{"formula": "AgPuO3", "sg": "Pnma", "xc": "r2SCAN+U", "volume [Å³ per atom]": 14.0}
{"formula": "aluminum monotelluride", "sg": "C2/m, monoclinic", "xc": "evGW0", "theoretical band gap [eV]": 2.69}
{"formula": "La5Sn3I", "sg": "P63/mcm", "xc": "r2SCAN", "states at Fermi level with spin-orbit coupling [per eV per atom]": 0.43}
{"formula": "stetindite (cerium(IV) silicate)", "xc": "r2SCAN", "remark": "without LO-TO splitting", "highest zone-center phonon frequency [cm⁻¹]": 920}
{"formula": "CsCeBeS4", "sg": "P21/m", "xc": "r2SCAN+rVV10", "formation energy [eV per atom]": -1.53}
{"formula": "HoIrGe₂", "sg": "Immm, orthorhombic", "xc": "r2SCAN", "plasma frequency [eV]": 3.31, "rms Fermi velocity [×10⁵ m/s]": 5.36, "resistivity times mean free path [×10⁻¹⁶ Ω m²]": 25.7, "lowest plasma frequency [eV]": 2.36, "highest plasma frequency [eV]": 4.61, "resistivity times mean free path along best axis [×10⁻¹⁶ Ω m²]": 13.4}
{"formula": "Na₂Co₃Cl₈", "sg": "R3̄m, rhombohedral", "xc": "r2SCAN+U", "quadrupole coupling size (Co) [MHz]": 84.1, "highest NQR line (Co) [MHz]": 17.4}
{"formula": "K₂HOCl", "sg": "P2₁/m, monoclinic", "xc": "HSE06+BSE", "binding energy of the lowest direct exciton [eV]": 1.326, "energy of the lowest bright exciton [eV]": 4.186, "refractive index at 589 nm with excitons": 1.682}
{"formula": "Ag₆InGa₈", "sg": "R3̄, rhombohedral", "xc": "r2SCAN", "elastic constant (C15) [GPa]": 2.2}
{"formula": "YBiO₃", "sg": "Pnma, orthorhombic", "case": "lead-for-bismuth substitution", "xc": "r2SCAN with HSE06 band edges", "transition level above valence band (0/-1) [eV]": 0.94, "transition level below conduction band (0/-1) [eV]": 3.01}
{"formula": "beta-magnesium pyrovanadate", "xc": "r2SCAN", "strongest Raman line [cm-1]": 901, "strongest Raman line percent of area": 19, "strongest Raman line efficiency [×10⁻⁹ per cm per sr]": 330, "total Raman efficiency [×10⁻⁹ per cm per sr]": 1700, "mean electronic permittivity": 3.76}
{"formula": "melt-quenched amorphous Sn₀.₇₉Zn₀.₁₄In₀.₀₇Ox", "xc": "r2SCAN with HSE06's shift", "remark": "a learned potential made the glass", "refractive index at 633 nm": 2.100}
{"formula": "wurtzite gallium nitride", "case": "beryllium interstitial neighboring a cadmium-for-gallium substitution", "xc": "HSE06", "net spin moment (charge +1) [μB]": 0}
{"formula": "FeRhIr₂", "sg": "I4/mmm, tetragonal", "xc": "r2SCAN", "interband ε2 (3 eV)": 20, "interband ε2 (5 eV)": 6.2}
{"formula": "Gd₂US₅ (110)", "sg": "Pnma, orthorhombic", "case": "terminated by S over 2 S", "xc": "r2SCAN", "moment within spheres of topmost atoms (Gd) [μB]": 6.96, "moment within spheres of topmost atoms (U) [μB]": 1.90}
{"formula": "Rb₇GdFe₆O₂(PO₄)₈", "sg": "P1̄, triclinic", "xc": "r2SCAN+U and HSE06", "static dielectric constant": 11.7}
{"formula": "TiCoNiSi", "sg": "F4̄3m, cubic", "xc": "r2SCAN", "plasma frequency [eV]": 1.16, "rms Fermi velocity [×10⁵ m/s]": 1.27, "resistivity times mean free path [×10⁻¹⁶ Ω m²]": 56.3}
{"formula": "NaLuP2S6", "sg": "P-1", "xc": "r2SCAN", "highest phonon frequency [cm-1]": 639, "highest longitudinal phonon frequency at gamma [cm-1]": 638, "mean phonon frequency [cm-1]": 250, "Debye temperature of the mean phonon frequency [K]": 480, "widest phonon gap [cm-1]": 80, "zero point energy [meV/atom]": 46.6}
{"formula": "Ba₂SrO₃", "sg": "Immm, orthorhombic", "case": "oxygen self-interstitial, Δμ at the growth limit of lowest defect ΔHf", "xc": "r2SCAN with HSE06 band edges", "remark": "further charges may be stable", "formation energy with Fermi level in mid gap [eV]": 0.75}
{"formula": "wurtzite-stannite Cu₂MgSiSe₄", "xc": "r2SCAN", "remark": "signs depend on the cell's orientation", "electrons' part of the Pockels coefficient (r33) [pm/V]": -1.17, "electrons' part of the Pockels coefficient (r23) [pm/V]": 0.38, "electrons' part of the Pockels coefficient (r42) [pm/V]": 0.38, "electrons' part of the Pockels coefficient (r13) [pm/V]": -0.18, "electrons' part of the Pockels coefficient (r51) [pm/V]": -0.17}
{"formula": "Mg2Te3O8", "sg": "C2/c", "xc": "derived from AMSET without the carriers' screening of phonons (r2SCAN's bands fitted to HSE06's, with spin-orbit coupling), and from the phonons' Boltzmann equation (r2SCAN)", "peak figure of merit with electrons at 900 K for the lattice scaled from 300 K": 0.153}
{"formula": "AgCd₂Ga", "sg": "R3m, rhombohedral", "xc": "PET-MAD-S 1.6 (machine-learned potential)", "elastic constant C44 [GPa]": 9.66, "Poisson's ratio (Hill average)": 0.436, "longitudinal speed of sound in a polycrystal [km/s]": 2.902, "transverse speed of sound in a polycrystal [km/s]": 0.975, "elastic Debye temperature [K]": 123.1}
{"formula": "RbAgPtCl₆", "sg": "P312, trigonal", "xc": "r2SCAN+rVV10", "electron density of states mass [m_e]": 9.8, "effective density of conduction states at 300 K [per cm³]": 7.7e+20, "distance to the next conduction band [eV]": 0.04, "hole mass [m_e]": 23, "hole density of states mass [m_e]": 19, "effective density of valence states at 300 K [per cm³]": 2e+21}
{"formula": "Ca₅Te₃O₁₄ (110)", "sg": "Cmce, orthorhombic", "case": "terminated by O over Ca, from the bulk band edges", "xc": "HSE06", "surface electron affinity [eV]": 1.88}